DFT results

Crystal	Symmetry	Method	Result	observed
rhombohedral CsBr (cesium bromide)	R3m, rhombohedral	PET-OMAD-S (machine-learned potential)	lowest optical phonon at the zone centre (negative if imaginary) 42.48 cm⁻¹; mean linear thermal expansion coefficient at 300 K 32.69 10⁻⁶/K; thermal expansion coefficient across the c axis at 300 K 85.47 10⁻⁶/K; thermal expansion coefficient along the c axis at 300 K -72.88 10⁻⁶/K; mean Grüneisen parameter at 300 K 1.327; heat capacity at constant pressure at 300 K 51.46 J/(mol K)	CsBr (CsCl structure, Pm-3m): Grüneisen parameter = 1.93 (298 K, thermal expansion data), heat capacity = 51.8 J/(mol K) (300 K); CsBr (Pm-3m): linear thermal expansion coefficient = 47.4 10⁻⁶/K (293 K); CsBr (cubic, Pm-3m): linear thermal expansion coefficient = 48 10⁻⁶/K (single crystal)
monoclinic Ca6PtAg3	P2_1/m, monoclinic	r²SCAN	energy above hull 83 meV/atom; cohesive energy 3.04 eV/atom; states at Fermi level 0.56 per eV per atom; unenhanced Sommerfeld coefficient 13.2 mJ/(mol K²); density 4.30 g/cm³; formation energy with spin-orbit coupling -0.354 eV/atom	-
hexagonal ZrHf2B6	P6/mmm, hexagonal	PET-OMAD-S (machine-learned potential)	lowest optical phonon at the zone centre (negative if imaginary) 164.1 cm⁻¹; mean linear thermal expansion coefficient at 300 K 4.877 10⁻⁶/K; mean Grüneisen parameter at 300 K 1.183; heat capacity at constant pressure at 300 K 151.11 J/(mol K); entropy at 298.15 K 129.06 J/(mol K)	-
Ba20Ta8O39	C2	r²SCAN	energy above hull 10 meV/atom; cohesive energy 6.35 eV/atom; states at Fermi level 0.06 per eV per atom; unenhanced Sommerfeld coefficient 10.0 mJ/(mol K²); density 7.05 g/cm³; formation energy with spin-orbit coupling -3.135 eV/atom	-
Ba2CuGa3Ge4	P-4m2	r²SCAN	energy above hull 77 meV/atom; cohesive energy 3.59 eV/atom; states at Fermi level 0.32 per eV per atom; unenhanced Sommerfeld coefficient 7.6 mJ/(mol K²); density 6.32 g/cm³	-
trigonal Y2Pd6In	P-3m1, trigonal	PBEsol+DMFT	electronic heat capacity coefficient γ 6.687 mJ/(mol K²)	-
tetragonal Mg2PtGa8	P4/mmm, tetragonal	r²SCAN	energy above hull 97 meV/atom; cohesive energy 3.07 eV/atom; states at Fermi level 0.34 per eV per atom; unenhanced Sommerfeld coefficient 8.8 mJ/(mol K²); density 6.84 g/cm³; formation energy with spin-orbit coupling -0.175 eV/atom	-
monoclinic Sr2Ti4O9F2	C2/m, monoclinic	r²SCAN	vibrational entropy (50 K) 22 J/(mol K); vibrational entropy (100 K) 87 J/(mol K); vibrational entropy (200 K) 226 J/(mol K); vibrational entropy (298 K) 347 J/(mol K); vibrational entropy (600 K) 602 J/(mol K); vibrational entropy (1000 K) 809 J/(mol K)	-